Simulation summary

formula	symmetry	theory	result
TlZn7Be6PS13	R3	r2SCANh	volume of the unit cell (hexagonal axes, Z = 3) 1496 Å³; volume per atom 17.81 Å³
V5C3H2	R-3m, #166	r²SCAN	volume of the unit cell (hexagonal axes) 255.0 Å³; number of atoms in the cell 30
BaMgF4	Cmc21	r2SCAN+D3	volume of the unit cell (Z = 4) 342.7 Å³; volume per atom 14.28 Å³
RbPbI2Br	Pmmm, #47	GGA-PBEsol	volume of the unit cell 215.6 Å³; number of atoms in the cell 5